| crystal | space group | case | method | remark | result |
|---|---|---|---|---|---|
| C₁₅H₁₄CuIN₆O₂ | P1̄, #2 | - | DFT-HSE06 | - | calculated VBM–CBM gap 2.60 eV |
| amorphous Al₀.₄₆Ge₀.₂₄Mg₀.₁₉Si₀.₁₁O₁.₅₈ | - | - | r2SCAN with HSE06's shift | a learned potential made the glass | calculated Tauc gap 4.811 eV; refractive index (633 nm) 1.688 |
| SrBi₂O₆ | P3̄1m, #162 | (101̄0) facet, top layer half a layer of SrO₂, then Bi, from the bulk band edges | DFT-HSE06 | - | VBM depth below vacuum 7.64 eV |
| kappa-phase Hf₉Mo₄S | - | - | DFT-r2SCAN | - | electric field gradient Vzz at S -2.81 ×10²¹ V/m²; asymmetry parameter of the electric field gradient at S 0.00; magnitude of the S quadrupole coupling constant 4.72 MHz; highest-frequency S NQR line 2.36 MHz |
| RbNdF4 | Pnma | - | DFT-r2SCAN | - | volume per atom 16.0 Å3/atom |
| Rh5Ge3 | Cmmm | - | DFT-HSE06 | - | lowest ω_opt(Γ) (< 0 if imaginary) -49.26 cm-1 |
| Ta₄FeRu₃ | I4/mmm, #139 | - | DFT-r2SCAN | - | L* 77; CIE a* -1; CIELAB b* (+ yellow, − blue) -2; chroma (C*ab) 2 |
| GdCu₄In | F4̄3m, #216 | (100) facet, top layer Gd, then 2 Cu | DFT-r2SCAN | - | electron work function 2.80 eV |